Calculated properties

Cu3TeS3F (R3m) by DFT-r2SCAN → bandgap (r2SCAN, SOC not included) 0.59 eV
KSrLaCl6 (P-31c) by DFT-r2SCAN → bandgap (r2SCAN, SOC not included) 5.18 eV
ScGaAl2O6 (C2/c) by DFT-r2SCAN → bandgap (r2SCAN, SOC not included) 4.55 eV
monoclinic C₇H₉N₃S (P2₁/c, No. 14) by DFT-r2SCAN → bandgap (r2SCAN, SOC not included) 3.48 eV